* Cs2Hg2S3 [#12]: HSE06 average S-site bond length (first coordination sphere) 2.631 Å